First-principles data

ZrV2Te4 (C2/m) was studied in r²SCAN+rVV10, where its average C_abs/V of a small sphere in water (λ = 400–700 nm) equals 11.0 μm² per μm³.
Sc2CO (R-3m) was studied in DFT (r2SCAN), where its average C_abs/V of a small sphere in water (λ = 400–700 nm) equals 13.6 μm² per μm³.